Computed values

* tetragonal La2Ni4GeP3 in P-4m2: r²SCAN reflection dip wavelength λ_dip 720 nm, minimum reflectance of the dip 43 %
* tetragonal Ti4Sn2N in I4/mmm: r²SCAN reflection dip wavelength λ_dip 580 nm, minimum reflectance of the dip 44 %
* tetragonal Zr2NiPdCu2Al2 in P-4m2: r²SCAN reflection dip wavelength λ_dip 560 nm, minimum reflectance of the dip 39 %
* tetragonal LaPt2Zn4 in P42/mnm: r²SCAN reflection dip wavelength λ_dip 720 nm, minimum reflectance of the dip 58 %
* tetragonal Cu2AlGeS4 in I-42m: r²SCAN reflection dip wavelength λ_dip 490 nm, minimum reflectance of the dip 15 %
* tetragonal CaLaY2Ru in P4/mmm: r²SCAN reflection dip wavelength λ_dip 520 nm, minimum reflectance of the dip 43 %
* tetragonal Hf2MoCo in P4/mmm: r²SCAN reflection dip wavelength λ_dip 430 nm, minimum reflectance of the dip 47 %
* hexagonal PaPtCu in P63/mmc: r²SCAN reflection dip wavelength λ_dip 530 nm, minimum reflectance of the dip 48 %
* tetragonal HfZrPd in P4/mmm: r²SCAN reflection dip wavelength λ_dip 450 nm, minimum reflectance of the dip 54 %
* rhombohedral CuInTe2 in R3m: r²SCAN+rVV10 reflection dip wavelength λ_dip 620 nm, minimum reflectance of the dip 31 %
* monoclinic Ba2AuIn2 in C2/m: r²SCAN reflection dip wavelength λ_dip 560 nm, minimum reflectance of the dip 42 %
* monoclinic Zr2Pd3Pt4 in C2/m: r²SCAN reflection dip wavelength λ_dip 400 nm, minimum reflectance of the dip 50 %
* tetragonal MnFe3 in I4/mmm: r²SCAN reflection dip wavelength λ_dip 480 nm, minimum reflectance of the dip 45 %
* rhombohedral Mg2TlIn in R-3m: r²SCAN reflection dip wavelength λ_dip 580 nm, minimum reflectance of the dip 64 %
* tetragonal V2RuB2 in P4/mbm: r²SCAN reflection dip wavelength λ_dip 600 nm, minimum reflectance of the dip 53 %
* rhombohedral TaBSe in R-3m: r²SCAN+rVV10 reflection dip wavelength λ_dip 520 nm, minimum reflectance of the dip 35 %
* Y5Zn2Sb in I4/mcm: r²SCAN reflection dip wavelength λ_dip 410 nm, minimum reflectance of the dip 34 %
* tetragonal SrRhGe in P4/nmm: r²SCAN+rVV10 reflection dip wavelength λ_dip 470 nm, minimum reflectance of the dip 31 %
* monoclinic Mg2ScNb3N6 in C2/m: r²SCAN reflection dip wavelength λ_dip 480 nm, minimum reflectance of the dip 25 %
* monoclinic SrCa2YS4 in P2/m: r²SCAN reflection dip wavelength λ_dip 680 nm, minimum reflectance of the dip 2 %
* cubic MoCr4Ga in F-43m: r²SCAN reflection dip wavelength λ_dip 610 nm, minimum reflectance of the dip 58 %
* cubic NbCrRuZn in F-43m: r²SCAN reflection dip wavelength λ_dip 540 nm, minimum reflectance of the dip 50 %
* L12 TiPd3 in Pm-3m: r²SCAN reflection dip wavelength λ_dip 470 nm, minimum reflectance of the dip 54 %
* cubic TaRuRhZn in F-43m: r²SCAN reflection dip wavelength λ_dip 500 nm, minimum reflectance of the dip 46 %
* tetragonal Ba2Pd3Sn4Bi in P-4m2: r²SCAN reflection dip wavelength λ_dip 460 nm, minimum reflectance of the dip 45 %
* L21 YCu2In: r²SCAN reflection dip wavelength λ_dip 660 nm, minimum reflectance of the dip 47 %
* Y2Cu4ZnSi3 in P-4m2: r²SCAN reflection dip wavelength λ_dip 520 nm, minimum reflectance of the dip 40 %
* Sc3PSe2 in Immm: r²SCAN reflection dip wavelength λ_dip 600 nm, minimum reflectance of the dip 18 %
* B2 YAu: r²SCAN reflection dip wavelength λ_dip 430 nm, minimum reflectance of the dip 29 %
* hexagonal Hf3Zr3GeSb2 in P-62m: r²SCAN reflection dip wavelength λ_dip 420 nm, minimum reflectance of the dip 33 %
* hexagonal YInAl in P-6m2: r²SCAN reflection dip wavelength λ_dip 600 nm, minimum reflectance of the dip 52 %
* orthorhombic Co3Cu2Al8 in Cmmm: r²SCAN reflection dip wavelength λ_dip 490 nm, minimum reflectance of the dip 42 %